Computed values

SevenNet-0 (machine-learned potential) predicts that TiCd$_2$Li$_2$ (P4/m, tetragonal) has a formation energy of -0.04 eV per atom.

r2SCAN predicts that alpha-Mg$_2$C$_3$ has a highest phonon frequency of 1853 cm-1, a highest longitudinal phonon frequency at gamma of 1853 cm-1, a mean phonon frequency of 519 cm-1, a Debye temperature of the mean phonon frequency of 995 K, a widest phonon gap of 540 cm-1 and a zero point energy of 96.5 meV/atom.